Simulation summary

PET-MAD-S 1.6 (machine-learned potential) predicts that In4BaSb2 [C2/m, #12] has a unit cell volume (Z = 2) of 436.6 Å³. DFT (PBE) predicts that CuCo2Pd [P4mm] has a unit cell volume of 49.55 Å³ and a number of atoms in the cell of 4. DFT (r2SCAN) gives Pb2TmSbO6 [R-3] a unit cell volume (hexagonal axes, 30 atoms) of 421.8 Å³. hybrid DFT (HSE06) gives Zn4SSe2Te [I-42m] a unit cell volume of 377.9 Å³ and a number of atoms in the cell of 16. r2SCAN+rVV10 gives PtRb2Te2 [Immm, #71] a unit cell volume (Z = 2) of 344.7 Å³. DFT-LDA predicts that ThPt2Si2 [I4/mmm] has a unit cell volume (Z = 2) of 174.3 Å³. DFT (PBEsol) predicts that MgZnO2 [Pna21] has a unit cell volume of 189.7 Å³, a number of atoms in the cell of 16 and a volume per atom of 11.86 Å³. vdW-DF2 predicts that LuNaO2 [R3m, #160] has a unit cell volume (hexagonal axes) of 174.5 Å³ and a number of atoms in the cell of 12. hybrid DFT (HSE06) gives GaCaGeH [P3m1, #156] a unit cell volume (Z = 1) of 70.83 Å³. DFT (r2SCAN) gives Si7O2N7H3 [P1, #1] a unit cell volume (19 atoms) of 241.3 Å³. DFT (r2SCAN) gives CrTaHfN3 [C2/m, #12] (remark: doubtful) a unit cell volume (Z = 4) of 253.6 Å³. HSE06+D3(BJ) gives Ti2CCl2 MXene a unit cell volume of 73.02 Å³ and a number of atoms in the cell of 5. r2SCAN+D3(BJ) gives Al4GaB3N8 [P3m1, #156] a unit cell volume of 209.6 Å³ and a number of atoms in the cell of 16. DFT (r2SCAN) predicts that IrCeGe [Pnma, #62] has a unit cell volume of 236.3 Å³, a number of formula units Z of 4 and a volume per atom of 19.69 Å³. hybrid DFT (HSE06) gives Gd3Ga5O12 [Ia-3d] a unit cell volume of 1898 Å³ and a number of atoms in the cell of 160. r2SCAN+rVV10 gives Zr3N3SCl [R-3m] a unit cell volume (hexagonal axes, Z = 6) of 745.4 Å³. DFT (r2SCAN) predicts that ScGaIn2N4 [Pm] has a unit cell volume (8 atoms) of 113.3 Å³. DFT (PBEsol) predicts that ScSiIO6 [P312] has a unit cell volume (Z = 1) of 96.03 Å³ and a volume per atom of 10.67 Å³. DFT (r2SCAN) gives Cu2SnSe2S [Cc] a unit cell volume (Z = 4) of 531.1 Å³ and a volume per atom of 22.13 Å³. DFT (r2SCAN) predicts that Sn4Ir3Sr [P4/mmm, #123] has a unit cell volume (Z = 1) of 176.2 Å³. DFT (PBEsol) gives MoNb2 [I4/mmm, #139] a unit cell volume of 100.1 Å³ and a number of formula units Z of 2. r2SCAN+U gives LiNiFeO3 [C2] a unit cell volume of 214.8 Å³ and a number of formula units Z of 4. non-SCC DFTB (tight binding) predicts that beta-cristobalite SiO2 [I-42d] has a unit cell volume of 168.9 Å³, a number of formula units Z of 4 and a volume per atom of 14.08 Å³. DFT (r2SCAN) gives CdHgB4O8 [P-4, #81] a unit cell volume of 132.3 Å³, a number of formula units Z of 1 and a volume per atom of 9.450 Å³.